Simulation summary

HISS run on HfTiNS (R3m) finished: unit cell volume (hexagonal axes, 12 atoms) = 156.4 Å³
DFT (PBE) run on cuprite Cu2O finished: unit cell volume (6 atoms) = 80.71 Å³
DFT (r2SCAN) run on GaZn2Ir3 (Cmmm, no. 65) finished: cell volume V = 327.9 Å³, number of formula units Z = 4, volume per atom = 13.66 Å³
GFN1-xTB (tight binding) run on Ga4PAs2N (Amm2, no. 38) finished: volume of the conventional unit cell (16 atoms) = 331.6 Å³
DFT (PBEsol) run on NbBiNa2O6 (R3, no. 146) finished: unit cell volume (hexagonal axes, Z = 3) = 374.5 Å³
hybrid DFT (HSE06) run on Al2GaCo3 (P4/mmm, no. 123) finished: cell volume V (6 atoms) = 67.21 Å³
HISS run on TaAsSe (Pbcm, no. 57) finished: cell volume (Z = 4) = 226.4 Å³
DFT (r2SCAN) run on Ca2Ge3 (P2_1/m, no. 11) finished: volume of the unit cell (Z = 8) = 968.0 Å³, volume per atom = 24.20 Å³